* zinc-blende BP: HSE06 TO phonon frequency at Γ 843 cm-1 [experiment: zone-centre TO phonon = 799 cm⁻¹ (zincblende, 298 K, Raman scattering)]